Computed values

compound	symmetry	functional	result
tetragonal Ba2Cu2Se3	P42_12, no. 90	r²SCAN	unit-cell volume 2114 Å³; number of formula units Z 10
orthorhombic ordered Mg0.25Cd0.5Zn0.25O	Imma, no. 74	r²SCAN	unit-cell volume 360.3 Å³; number of atoms in the cell 32
tetragonal Sc2P	P4/nmm, no. 129	r²SCAN	unit-cell volume (Z = 2) 111.0 Å³
orthorhombic BaYNiO4	Pnma, no. 62	r2SCAN+U	unit-cell volume 366.0 Å³; number of atoms in the cell 28; volume per atom 13.07 Å³
geminite (CuHAsO4·H2O)	-	r2SCAN+U+rVV10	unit-cell volume (Z = 8) 788.0 Å³
tetragonal V2Mn4GeSi	P4/mmm, no. 123	r²SCAN	unit-cell volume 107.7 Å³; number of formula units Z 1
CdGe2I6	P-3m1	r2SCAN+rVV10	unit-cell volume 323.5 Å³; number of formula units Z 1
rhombohedral Hf5C4O	R-3m, no. 166	SevenNet-0 (machine-learned potential)	unit-cell volume (hexagonal axes, Z = 3) 372.3 Å³
Ca4Ir4RuAu3	P2/m	PET-OMat-S (machine-learned potential)	unit-cell volume (Z = 1) 230.7 Å³; volume per atom 19.22 Å³
orthorhombic lithium rhenate(VII)	Cmcm, no. 63	r2SCAN+rVV10	unit-cell volume (24 atoms) 306.5 Å³
orthorhombic BaNi5Ga3	Cmme, no. 67	r²SCAN	unit-cell volume 577.1 Å³; number of atoms in the cell 36; volume per atom 16.03 Å³
In	R-3m	r²SCAN	unit-cell volume (hexagonal axes, 36 atoms) 1176 Å³
trigonal La2NAs	P3m1, no. 156	PET-OMat-S (machine-learned potential)	unit-cell volume (4 atoms) 117.8 Å³; volume per atom 29.46 Å³
CaBi(BF4)F6	P21/c	r²SCAN	unit-cell volume (Z = 4) 723.8 Å³
triclinic Th9PaO20	P-1, no. 2	r²SCAN	unit-cell volume 437.1 Å³; number of formula units Z 1
tetragonal In3AuSb4	I-42m, no. 121	HSE	unit-cell volume (Z = 2) 537.1 Å³